Simulation summary

- MoNiTi2 (Fm-3m, #225): r2SCAN ΔH_f -0.28 eV per atom
- Ni12P7Yb2 (P-6, #174): r2SCAN ΔH_f -0.78 eV per atom
- C5Mo2Ta2W (P3m1, #156): r2SCAN ΔH_f -0.24 eV per atom
- O8Sr2Ti3 (C2/m, #12): r2SCANh ΔH_f -3.41 eV per atom
- F6GdNa2 (P321, #150): r2SCAN ΔH_f -3.23 eV per atom
- Ba2CuZn (P6_3/mmc, #194): r2SCAN ΔH_f -0.12 eV per atom
- C4H12N2O13Sr2 (P-1, #2): r2SCAN+rVV10 ΔH_f -1.11 eV per atom
- Br3ClP4Se4 (Cm, #8): r2SCAN+rVV10 (remark: doubtful: it includes the strain energy of another functional's geometry) ΔH_f -0.22 eV per atom